First-principles data

DFT-r2SCAN run on MgNi4Al2Sn in P4/mmm finished: formation energy from the elements = -0.44 eV atom⁻¹
DFT-PBEsol run on La-Ag-Al compound LaAgAl2 in P4/nmm finished: formation energy from the elements = -0.23 eV atom⁻¹
DFT-r2SCAN run on V2MnSb3 in P63/mmc finished: formation energy from the elements = -0.21 eV atom⁻¹
DFT-r2SCAN run on ScIn(PO4)2 in I-4m2 finished: formation energy from the elements = -2.69 eV atom⁻¹
r2SCAN+rVV10 run on sodium tetrachlorozincate in I-42m finished: formation energy from the elements = -1.77 eV atom⁻¹
DFT-PBE run on calcium titanium nitride CaTiN2 in P4/nmm finished: formation energy from the elements = -1.40 eV atom⁻¹
DFT-r2SCAN run on Eu2O2S in P-3m1 finished: formation energy from the elements = -2.84 eV atom⁻¹
DFT-r2SCAN run on Rh-Ir-Al compound RhIr3Al4 in I4/mmm finished: formation energy from the elements = -1.07 eV atom⁻¹
DFT-r2SCAN run on CuS2 in Pa-3 finished: formation energy from the elements = -0.18 eV atom⁻¹
r2SCAN+D4 run on Pt(IO3)2 in P-1 finished: formation energy from the elements = -0.27 eV atom⁻¹
DFT-r2SCAN run on Gd-Ag compound GdAg3 in I4/mmm finished: formation energy from the elements = -0.16 eV atom⁻¹
optB86b-vdW run on WO2I2 in I4/mmm finished: formation energy from the elements = -1.32 eV atom⁻¹
DFT-r2SCAN run on ordered Rb0.5Na0.5N3 in C2/c finished: formation energy from the elements = -0.13 eV atom⁻¹
rev-vdW-DF2 run on vanadium tungsten silicide VW3Si8 in Immm (remark: doubtful: it includes the strain energy of another functional's geometry) finished: formation energy from the elements = -0.34 eV atom⁻¹
r2SCAN+rVV10 run on Ba6N2Po3 in R-3c finished: formation energy from the elements = -1.39 eV atom⁻¹
DFT-r2SCAN run on yttrium thorium platinum germanide YThPt2Ge4 in Immm finished: formation energy from the elements = -0.95 eV atom⁻¹
DFT-r2SCAN run on scandium nickel silicide ScNiSi in P4/nmm finished: formation energy from the elements = -0.82 eV atom⁻¹
DFT-r2SCAN run on yttrium nickel aluminum silicide Y3NiAl3Si2 in P-62m finished: formation energy from the elements = -0.76 eV atom⁻¹
r2SCAN+U run on thallium nickel manganese oxide Tl2NiMnO6 in R3 finished: formation energy from the elements = -1.23 eV atom⁻¹
DFT-PBE run on hafnium titanium carbide Hf2TiC3 in P-3m1 finished: formation energy from the elements = -0.99 eV atom⁻¹
r2SCAN+rVV10 run on ordered PtSe0.5S1.5 in R-3m finished: formation energy from the elements = -0.43 eV atom⁻¹
DFT-r2SCAN run on RbNbB2O6 in Cm finished: formation energy from the elements = -2.70 eV atom⁻¹
DFT-r2SCAN run on cesium tin oxide Cs2Sn2O3 in P21 finished: formation energy from the elements = -1.54 eV atom⁻¹
DFT-r2SCAN run on Mn2CoNiSb2 in P-4m2 finished: formation energy from the elements = -0.26 eV atom⁻¹
DFT-r2SCAN run on Mn-Fe-Ni compound Mn2FeNi in P4/mmm finished: formation energy from the elements = -0.06 eV atom⁻¹
DFT-r2SCAN run on Ca4Ge3Si2O14 in P321 finished: formation energy from the elements = -2.70 eV atom⁻¹
optB86b-vdW run on MgGaI3 in R-3 finished: formation energy from the elements = -0.75 eV atom⁻¹
DFT-r2SCAN run on nickel cobalt selenide Ni2CoSe4 in C2/m finished: formation energy from the elements = -0.31 eV atom⁻¹
DFT-r2SCAN run on VB3O7 in P1 finished: formation energy from the elements = -2.48 eV atom⁻¹
DFT-r2SCAN run on cesium palladium hydride Cs3PdH in Pm-3m finished: formation energy from the elements = -0.03 eV atom⁻¹
optB86b-vdW run on PtTeSe in P3m1 finished: formation energy from the elements = -0.37 eV atom⁻¹
r2SCAN+rVV10 run on barium zinc phosphide BaZn2P2 in I4/mmm finished: formation energy from the elements = -0.82 eV atom⁻¹